Simulation summary

| Formula | Space group | Method | Remark | Result |
|---|---|---|---|---|
| amorphous cobalt-iron-hafnium-boron (47 at.% Co, 13 at.% Fe, 13 at.% Hf and 27 at.% B) | - | r²SCAN | a learned potential made the glass | dens. 9.47 g/cm³ |
| O16 Sn7 V1 | C2, no. 5 | r2SCANh | - | mass per unit volume 6.86 g/cm³; energy relative to competing phases 33 meV/atom |
| Ag2 F6 Te1 | P42/mnm, no. 136 | r²SCAN | - | mass per unit volume 4.92 g/cm³ |
| In1 K1 Te2 | I4/mcm, no. 140 | r2SCAN+rVV10 | - | mass per unit volume 5.01 g/cm³; energy relative to competing phases -93 meV/atom; cohesive energy of the solid 3.03 eV per atom |
| N1 O5 Pr1 Sr1 Tc2 | C2, no. 5 | r²SCAN | - | mass per unit volume 6.95 g/cm³ |
| glassy Al-Sc-Si-O (cation ratio Al:Sc:Si = 47:30:23) | - | a learned potential | - | ρ_mass 3.014 g/cm³; number density of atoms 81.175 atoms/nm³; mean cationic coordination number 4.745 |
| Co4 Ge1 | R-3m, no. 166 | r²SCAN | - | mass per unit volume 9.05 g/cm³; cohesive energy of the solid 4.53 eV per atom; DOS at EF 0.78 per eV per atom |
| glassy Ti-doped Al2O3 (14 cation % Ti) | - | r2SCAN+rVV10 | a learned potential made the glass | dens. 3.34 g/cm³ |